DFT results

compound, functional, remark, result
S66Sb26Ge8 glass, r2SCAN with HSE06's shift, "a learned potential made the glass; this method failed a lab check: Tauc gap, between like materials", calculated Tauc band gap 2.034 eV
"TiO2-ZrO2 glass (44 mol% ZrO2, balance TiO2)", r2SCAN with HSE06's shift, a learned potential made the glass, calculated Tauc band gap 4.119 eV; n(633 nm) 2.351
B2O3-TiO2-SiO2-Al2O3 glass (molar ratio 47:25.8:22.7:4.5), r2SCAN with HSE06's shift, a learned potential made the glass, calculated Tauc band gap 4.771 eV; n(633 nm) 1.634
BaO-PbO-TeO2 glass (molar ratio 37:23:40), r2SCAN with HSE06's shift, a learned potential made the glass, calculated Tauc band gap 3.197 eV; n(633 nm) 1.995
amorphous Al36Mg29Hf25Ti10 oxide, r2SCAN with HSE06's shift, a learned potential made the glass, calculated Tauc band gap 4.501 eV; n(633 nm) 1.881
amorphous As27Ge18Se55, r2SCAN with HSE06's shift, "a learned potential made the glass; this method failed a lab check: Tauc gap, between like materials", calculated Tauc band gap 1.473 eV
Se61As30Te9 glass, r2SCAN with HSE06's shift, "a learned potential made the glass; this method failed a lab check: Tauc gap, between like materials", calculated Tauc band gap 1.386 eV
HfO2-Ta2O5-ZrO2 glass (molar ratio 78.2:14.9:6.9), r2SCAN with HSE06's shift, a learned potential made the glass, calculated Tauc band gap 4.871 eV; n(633 nm) 2.118
ZrO2-Ta2O5-Nb2O5 glass (molar ratio 86.4:7.4:6.2), r2SCAN with HSE06's shift, a learned potential made the glass, calculated Tauc band gap 4.699 eV; n(633 nm) 2.175
amorphous Ge40Si27Se33, r2SCAN with HSE06's shift, "a learned potential made the glass; this method failed a lab check: Tauc gap, between like materials", calculated Tauc band gap 0.981 eV
HfO2-Al2O3-ZrO2 glass (molar ratio 61.1:19.8:19.2), r2SCAN with HSE06's shift, a learned potential made the glass, calculated Tauc band gap 5.471 eV; n(633 nm) 2.016
Al2O3-SiO2-B2O3 glass (molar ratio 51.7:33.3:15), r2SCAN with HSE06's shift, a learned potential made the glass, calculated Tauc band gap 6.144 eV; n(633 nm) 1.574
"HfO2-SiO2 glass (46 mol% SiO2, balance HfO2)", r2SCAN with HSE06's shift, a learned potential made the glass, calculated Tauc band gap 5.849 eV; n(633 nm) 1.796
Si0.51Mg0.2B0.19Al0.1O0.69N0.64 glass, r2SCAN with HSE06's shift, a learned potential made the glass, calculated Tauc band gap 4.996 eV; n(633 nm) 1.794
Te59Sb27Ge14 glass, r2SCAN with HSE06's shift, "a learned potential made the glass; this method failed a lab check: Tauc gap, between like materials", calculated Tauc band gap 0.663 eV
Ta2O5-Nb2O5-Bi2O3-GeO2 glass (molar ratio 55:15.3:9.9:19.8), r2SCAN with HSE06's shift, a learned potential made the glass, calculated Tauc band gap 4.335 eV; n(633 nm) 2.087
Al2O3-BaO-HfO2-SrO glass (molar ratio 36.1:29.9:17.7:16.3), r2SCAN with HSE06's shift, a learned potential made the glass, calculated Tauc band gap 5.410 eV; n(633 nm) 1.764
amorphous Sn62Ga26W12 oxide, r2SCAN with HSE06's shift, a learned potential made the glass, calculated Tauc band gap 3.208 eV; n(633 nm) 2.001
SiO2-B2O3-Al2O3 glass (molar ratio 81:11.9:7.1), r2SCAN with HSE06's shift, a learned potential made the glass, calculated Tauc band gap 7.535 eV; n(633 nm) 1.460
amorphous Si67Al33 oxide, r2SCAN with HSE06's shift, a learned potential made the glass, calculated Tauc band gap 6.543 eV; n(633 nm) 1.495
SiO2-Y2O3-HfO2 glass (molar ratio 44.6:20.5:34.9), r2SCAN with HSE06's shift, a learned potential made the glass, calculated Tauc band gap 5.94 eV; n(633 nm) 1.831
"SiO2-GeO2 glass (32 mol% GeO2, balance SiO2)", r2SCAN with HSE06's shift, a learned potential made the glass, calculated Tauc band gap 5.871 eV; n(633 nm) 1.503
Se50Te26Ge24 glass, r2SCAN with HSE06's shift, "a learned potential made the glass; this method failed a lab check: Tauc gap, between like materials", calculated Tauc band gap 1.26 eV
Ta2O5-TiO2-SiO2 glass (molar ratio 39.9:46.2:14), r2SCAN with HSE06's shift, a learned potential made the glass, calculated Tauc band gap 4.443 eV; n(633 nm) 2.089